tetragonal Rb₂CrF₄ (space group I4/mmm) / HSE (remark: other calculations of this phase find no net moment) / total spin moment per formula unit: 4.00 μB
pilsenite (Bi₄Te₃) (space group R3̄m) / r²SCAN+D4 / total spin moment per formula unit: 0.00 μB
orthorhombic Cd₃O₂Se (space group Cmcm) / r²SCAN+rVV10 / total spin moment per formula unit: 0.00 μB
tetragonal Rb₂TlF₃ (space group I4/mmm) / r²SCAN+rVV10 / total spin moment per formula unit: 0.00 μB
monoclinic KYGeS₄ (space group P2₁) / r²SCAN / total spin moment per formula unit: 0.00 μB
trigonal Cs₂HfF₆ (space group P3̄m1) / HSE / total spin moment per formula unit: 0.00 μB
cubic MoFeCoSi (space group F4̄3m) / LDA (remark: another spin order may be lower) / total spin moment per formula unit: 2.48 μB
orthorhombic CuNiSbS₃ (space group P2₁2₁2₁) / r²SCAN / total spin moment per formula unit: 0.00 μB
hexagonal LiOH·3H₂O (space group P6₃) / r²SCAN+D4 / total spin moment per formula unit: 0.00 μB
Sc2MnMoO6 (space group R3) / rSCAN (remark: another spin order may be lower) / total spin moment per formula unit: 4.34 μB
monoclinic LiTi₄O₈ (space group Cm) / r²SCAN (remark: the magnetic order is undecided) / total spin moment per formula unit: 1.00 μB
rhombohedral Co₂As₃P₃ (space group R3̄) / r²SCAN / total spin moment per formula unit: 0.00 μB
Ruddlesden-Popper Sr₃Fe₂O₆ (space group I4/mmm) / r²SCAN+U / total spin moment per formula unit: 0.00 μB
L21 TbPd₂Sn / vdW-DF2 (remark: other calculations of this phase find no net moment) / total spin moment per formula unit: 5.88 μB
triclinic Au₂FeCoF₁₂ (space group P1̄) / rev-vdW-DF2 (remark: another spin order may be lower) / total spin moment per formula unit: 8.61 μB
orthorhombic Co₅Fe (space group Cmmm) / HSE / total spin moment per formula unit: 12.56 μB
LiTcO4·3H2O (space group P63mc) / r²SCAN+rVV10 / total spin moment per formula unit: 0.00 μB
Ge3Sb2O9 (space group P63/m) / r²SCAN / total spin moment per formula unit: 0.00 μB
orthorhombic NbOCl₂F (space group Cmcm) / r²SCAN+rVV10 / total spin moment per formula unit: 0.00 μB
tetragonal Ti₂FeIrCo₂Al₂ (space group P4̄m2) / WC / total spin moment per formula unit: 0.91 μB
KLiRhF6 (space group P312) / GAM / total spin moment per formula unit: 1.00 μB
orthorhombic CoRu₃Ni₃ (space group Imm2) / HSE (remark: another spin order may be lower) / total spin moment per formula unit: 6.44 μB
monoclinic V₂AgF₈ (space group P2₁/c) / PBE+U (remark: another spin order may be lower) / total spin moment per formula unit: 3.00 μB
tetragonal BaPbI (space group P4/nmm) / r²SCAN+rVV10 / total spin moment per formula unit: 0.00 μB